{"formula": "Ca3S2F2", "sg": "R-3m", "case": "Na on Ca's site", "xc": "r²SCAN, against HSE06's band edges", "donor CTL below the CB minimum [eV]": 4.26, "acceptor energy level EA measured from the top of the valence band [eV]": 0.69, "depth of the defect's deepest level from the nearer band edge [eV]": 0.69}
{"formula": "rubidium lead bromide", "sg": "Pnma, No. 62", "case": "H in an interstitial position", "xc": "r²SCAN+rVV10, against HSE06's band edges", "donor CTL below the CB minimum [eV]": 1.47, "acceptor energy level EA measured from the top of the valence band [eV]": 1.40, "depth of the defect's deepest level from the nearer band edge [eV]": 1.40}